Compound & Space group & Theory & Result \\
\hline
K$_{2}$Li$_{2}$SeTe & P4mm, No. 99 & HISS & conventional cell volume 162.7 Å³; number of formula units Z 1 \\
MgW$_{2}$CN$_{2}$ & R$\bar{3}$m, No. 166 & DFT (r2SCAN) & conventional cell volume (hexagonal axes) 177.8 Å³; number of formula units Z 3 \\
Y$_{3}$Sc$_{2}$GaN$_{6}$ & P4/mmm, No. 123 & HSE12 & conventional cell volume (12 atoms) 153.3 Å³ \\
Zr$_{2}$TaRu$_{6}$In$_{3}$ & Cmmm, No. 65 & HSE12s & conventional cell volume 391.9 Å³; number of formula units Z 2 \\
ScLuO$_{3}$ & R3c, No. 161 & MACE-MPA-0 (machine-learned potential) & conventional cell volume (hexagonal axes) 381.3 Å³; number of formula units Z 6; volume per atom 12.71 Å³ \\
MgCdZn$_{2}$O$_{4}$ & P4mm, No. 99 & DFT (LDA) & conventional cell volume 82.74 Å³; number of formula units Z 1 \\
Zn$_{5}$Te$_{4}$Se & I$\bar{4}$, No. 82 & r2SCAN+rVV10 & conventional cell volume (20 atoms) 537.8 Å³; volume per atom 26.89 Å³ \\
AlGeTe & R$\bar{3}$m, No. 166 & r2SCAN+rVV10 & conventional cell volume (hexagonal axes, Z = 6) 506.0 Å³; volume per atom 28.11 Å³ \\
AuLi$_{2}$AsTe$_{4}$ & P$\bar{4}$2m, No. 111 & DFT-PBEsol & conventional cell volume 237.2 Å³; number of atoms in the cell 8; volume per atom 29.65 Å³ \\
Sc$_{2}$ZnGa & Fm$\bar{3}$m, No. 225 & SOGGA & conventional cell volume (16 atoms) 286.2 Å³; volume per atom 17.89 Å³ \\
K$_{2}$AuBi & F$\bar{4}$3m, No. 216 & DFT-PBE & conventional cell volume (Z = 4) 481.8 Å³ \\
wurtzite lithium chloride & - & PET-OMat-S (machine-learned potential) & conventional cell volume (4 atoms) 83.57 Å³ \\
Ba$_{5}$As$_{2}$OSe & P4/mmm, No. 123 & DFT (r2SCAN) & conventional cell volume (9 atoms) 312.2 Å³ \\
MnSb$_{2}$F$_{12}$ & P$\bar{1}$, No. 2 & r2SCAN+U+rVV10 & conventional cell volume 199.3 Å³; number of atoms in the cell 15 \\
GaBNAs & P3m1, No. 156 & DFT (LDA) & conventional cell volume (Z = 1) 54.36 Å³ \\
Sn$_{2}$S$_{3}$Se & Pm, No. 6 & PET-OMat-S+D3(BJ) (machine-learned potential) & conventional cell volume 141.2 Å³; number of atoms in the cell 6; volume per atom 23.53 Å³ \\
MgZnO$_{2}$ & P3m1, No. 156 & PET-OMAD-S (machine-learned potential) & conventional cell volume 47.44 Å³; number of atoms in the cell 4 \\
GdIn$_{17}$As$_{6}$Se$_{36}$ & P1, No. 1 & r2SCAN+rVV10 & conventional cell volume 1641 Å³; number of formula units Z 1 \\
Hf$_{2}$N$_{2}$S & Immm, No. 71 & DFT (r2SCAN) & conventional cell volume (10 atoms) 165.8 Å³ \\
NbSnS$_{4}$ & P2/m, No. 10 & HSE06+D3(BJ) & conventional cell volume 122.5 Å³; number of atoms in the cell 6; volume per atom 20.41 Å³ \\
PtCo4Ni3 & Pmm2 & DFT-PBEsol & conventional cell volume 88.75 Å³; number of formula units Z 1 \\
Cs$_{2}$Ag$_{2}$HfS$_{4}$ & C222, No. 21 & DFT (r2SCAN) & conventional cell volume (18 atoms) 529.5 Å³ \\
Cd$_{4}$ZnSe$_{5}$ & I$\bar{4}$, No. 82 & SevenNet-l3i5+D3(BJ) (machine-learned potential) & conventional cell volume 548.2 Å³; number of formula units Z 2; volume per atom 27.41 Å³ \\
TaMo$_{5}$ & P4/mmm, No. 123 & BLYP & conventional cell volume 100.9 Å³; number of formula units Z 1 \\